- Zr4Si3Sb5 [P-4m2]: r2SCAN C_abs/V of a small sphere in water (400–700 nm) 9.2 μm²/μm³, C_abs/V of a small sphere in water (700–1350 nm) 4.6 μm²/μm³